DFT results

HgCdZn<sub>2</sub>S<sub>3</sub>Se (Amm2, #38), (100) biaxial strain, ε = +2.25% by Stillinger-Weber (force field) => minimum optical phonon frequency ω<sub>min</sub> at the Γ point (imaginary modes negative) 62.99 1/cm